Simulation summary

[r2SCAN+rVV10 with HSE06 band edges] monoclinic Ag₂HgGeSe₃S (Cm, no. 8), selenium monovacancy, Wyckoff position 2a (0.68, 0, 0.22) (remark: further charges may be stable): (2+/0) defect level above the top of the valence band = 0.30 eV, (2+/0) defect level below the bottom of the conduction band = 0.53 eV
[DFT-HSE06] reidite (zirconium(IV) silicate) (I4₁/a, no. 88), substitutional chlorine impurity at the oxygen site (remark: further charges may be stable): (1+/0) defect level above the top of the valence band = 5.33 eV, (1+/0) defect level below the bottom of the conduction band = 0.65 eV
[r2SCAN with HSE06 band edges] orthorhombic KSnO(PO₄) (Pna2₁, no. 33), substitutional antimony impurity at the tin site, Wyckoff position 4a (0.25, 0.75, 0.8): (1+/1−) defect level above the top of the valence band = 4.06 eV, (1+/1−) defect level below the bottom of the conduction band = 1.12 eV
[r2SCAN with HSE06 band edges] rhombohedral CdGa₄As₄Se (R3m, no. 160), substitutional indium impurity at the cadmium site: (1+/0) defect level above the top of the valence band = 1.11 eV, (1+/0) defect level below the bottom of the conduction band = 0.00 eV
[PBE0] monoclinic InGaZnO₄ (indium gallium zinc oxide) (P2/m, no. 10), defect pair of a substitutional nitrogen impurity at the oxygen site and a zinc-on-gallium antisite, ordered alloy phase (remark: the host may rearrange around N_O–Zn_Ga(+2)): (2+/1−) defect level above the top of the valence band = 1.93 eV
[r2SCAN+rVV10 with HSE06 band edges] monoclinic Ba₂GeTe₂Se₂ (P2₁/m, no. 11), tellurium monovacancy, Wyckoff 2e, x = 0.61, y = 0.25, z = 0.91 (remark: further charges may be stable): (1+/0) defect level above the top of the valence band = 0.13 eV, (1+/0) defect level below the bottom of the conduction band = 1.43 eV
[r2SCAN with HSE06 band edges] monoclinic Nd(SO₄)(OH) (neodymium sulfate hydroxide) (P2₁/c, no. 14), substitutional calcium impurity at the neodymium site (remark: further charges may be stable; 4f levels left out): (0/1−) defect level above the top of the valence band = 1.85 eV, (0/1−) defect level below the bottom of the conduction band = 5.54 eV
[DFT-HSE06] monoclinic Hg₂(AsO₄)F (C2/c, no. 15), substitutional chlorine impurity at the oxygen site, Wyckoff site 8f, x = 0.14, y = 0.3, z = 0.36: (1+/0) defect level above the top of the valence band = 2.18 eV, (1+/0) defect level below the bottom of the conduction band = 0.03 eV
[DFT-HSE06] orthorhombic BaSi₆ON₈ (Imm2, no. 44), oxygen monovacancy: (0/1−) defect level above the top of the valence band = 4.66 eV, (0/1−) defect level below the bottom of the conduction band = 0.96 eV, (1−/2−) defect level above the top of the valence band = 4.89 eV, (1−/2−) defect level below the bottom of the conduction band = 0.74 eV
[DFT-HSE06] perovskite potassium trifluoromagnesate, substitutional lithium impurity at the magnesium site (remark: further charges may be stable): (0/1−) defect level above the top of the valence band = 0.78 eV, (0/1−) defect level below the bottom of the conduction band = 8.82 eV
[DFT-HSE06] WMoS4 (Amm2), F on S's site, site 4d at 0 0.12 0.33: (1+/0) defect level above the top of the valence band = 0.67 eV, (1+/0) defect level below the bottom of the conduction band = 0.86 eV
[r2SCAN+rVV10 with HSE06 band edges] MgHg4Se5 (I-4m2), Se vacancy, site 2c at 0 0.5 0.25: (2+/1+) defect level above the top of the valence band = 0.41 eV, (2+/1+) defect level below the bottom of the conduction band = 0.01 eV, (1+/0) defect level above the top of the valence band = 0.41 eV, (1+/0) defect level below the bottom of the conduction band = 0.00 eV